Calculated properties

Within r2SCAN with HSE06 band edges, Al on Si's site in bridgmanite (MgSiO3) [Pnma] (in the growth that favours it most) (remark: further charges may be stable) is found to have a formation energy in the +1 charge state with the Fermi level at the valence band maximum of 1.21 eV and a formation energy in the -1 charge state with the Fermi level at the valence band maximum of 2.23 eV.
Within r2SCAN+rVV10 with HSE06 band edges, tetragonal Zr3Te(100) on a tetragonal AgLaOS(001) substrate (remark: this method failed a lab check: a barrier's change between two metals on one substrate) is found to have a Schottky barrier height for electrons of 0.36 eV and a Schottky barrier height for holes of 2.03 eV.